Computed values

We ran rVV10 on C18H10Cl2O2Se2 (space group P-1) and found that its unit-cell volume (34 atoms) is 383.5 Å³.
When chalcopyrite silver aluminum selenide is calculated with r2SCAN meta-GGA, the unit-cell volume is 393.9 Å³, the number of formula units Z is 4 and the volume per atom is 24.62 Å³.
We ran r²SCAN+rVV10 on orthorhombic KAuPaTe₃ (space group Cmcm) and found that its unit-cell volume (24 atoms) is 777.4 Å³ and its volume per atom is 32.39 Å³.
When scheelite-type ScVO4 (space group I41/a) is calculated with DFT (PBEsol), the unit-cell volume (24 atoms) is 247.0 Å³ and the volume per atom is 10.29 Å³.
When monoclinic AgP₂ (silver diphosphide) (space group P2₁/c) is calculated with HSE06 hybrid DFT, the unit-cell volume is 228.4 Å³ and the number of atoms in the cell is 12.
We ran r2SCAN meta-GGA on rhombohedral PdCu₂Zn₂ (space group R-3m) and found that its unit-cell volume (hexagonal axes) is 194.0 Å³ and its number of formula units Z is 3.
When orthorhombic Rb₂AgAlC₆ (space group Pmm2) is calculated with r2SCAN meta-GGA, the unit-cell volume (10 atoms) is 219.2 Å³.
We ran PBE+D3(BJ) on rhombohedral InSe (indium monoselenide) (space group R3m) and found that its unit-cell volume (hexagonal axes, 12 atoms) is 348.3 Å³.
We ran MACE-MPA-0 (machine-learned potential) on tetragonal Ti₂NbVPt₁₂ (space group I4/mmm) and found that its unit-cell volume is 494.6 Å³, its number of formula units Z is 2 and its volume per atom is 15.46 Å³.
We ran r2SCAN meta-GGA on orthorhombic HfMoN₂ (space group Pnma) and found that its unit-cell volume is 173.0 Å³ and its number of formula units Z is 4.
When Pb3(PO4)2 (space group C2/c) is calculated with r2SCAN meta-GGA, the unit-cell volume is 793.0 Å³ and the number of atoms in the cell is 52.
We ran r2SCAN meta-GGA on GeBiSbTe4 (space group P2) and found that its unit-cell volume is 475.3 Å³ and its number of formula units Z is 2.
We ran r²SCAN+rVV10 on hexagonal NiHf₂Te₂ (space group P6₃/mmc) and found that its unit-cell volume is 248.0 Å³ and its number of formula units Z is 2.
When orthorhombic HfSiO₄ (hafnium silicate) (space group Pmma) is calculated with DFT (PBE), the unit-cell volume (12 atoms) is 276.3 Å³ and the volume per atom is 23.03 Å³.
When PbSb2O6-type CaSb2O6 (space group P-31m) is calculated with PET-MAD-S 1.6 (machine-learned potential), the unit-cell volume (9 atoms) is 121.0 Å³ and the volume per atom is 13.44 Å³.
When monoclinic Sr₃CaY₂MgSn₅O₁₈ (space group P2₁/m) is calculated with HSE06 hybrid DFT, the unit-cell volume (Z = 2) is 751.2 Å³ and the volume per atom is 12.52 Å³.
When tetragonal CuGaRhO₄ (space group P4₁22) is calculated with r²SCAN+U, the unit-cell volume is 295.4 Å³ and the number of formula units Z is 4.
We ran r²SCAN+rVV10 on Li2SrS2 (space group P-3m1) and found that its unit-cell volume is 101.0 Å³ and its number of atoms in the cell is 5.
When MoCoNi2 (space group I4/mmm) is calculated with r2SCAN meta-GGA, the unit-cell volume (8 atoms) is 91.53 Å³.
We ran MACE-MPA-0 (machine-learned potential) on lautite (CuAsS) (space group Pnma) and found that its unit-cell volume is 241.0 Å³ and its number of atoms in the cell is 12.
When orthorhombic SrCa₂Zn₂ (space group Cmmm) is calculated with DFT (PBEsol), the unit-cell volume is 304.1 Å³ and the number of atoms in the cell is 10.
When orthorhombic Y₂Se₂S (space group Immm) is calculated with r²SCAN+rVV10, the unit-cell volume (Z = 2) is 274.5 Å³ and the volume per atom is 27.45 Å³.
When trigonal ScInN₂ (space group P3m1) is calculated with revTPSS, the unit-cell volume (4 atoms) is 60.73 Å³.
We ran DFT-LDA on MgZnO2 (space group R-3m) and found that its unit-cell volume (hexagonal axes) is 110.7 Å³ and its number of formula units Z is 3.